{"formula": "2H-SrNiO3", "xc": "r2SCAN+rVV10", "unit cell volume (10 atoms) [Å³]": 116.9, "volume per atom [Å³]": 11.69}
{"formula": "ζ′-Au5Sn", "xc": "DFT (PBEsol)", "volume of the unit cell (hexagonal axes) [Å³]": 321.8, "number of atoms in the cell": 18, "volume per atom [Å³]": 17.88}
{"formula": "LiIn5Se4S4", "sg": "F-43m", "xc": "r2SCANh", "volume of the unit cell (Z = 4) [Å³]": 1334, "volume per atom [Å³]": 23.83}
{"formula": "W4TiC5", "sg": "Amm2", "xc": "vdW-DF2", "volume of the unit cell (20 atoms) [Å³]": 223.8}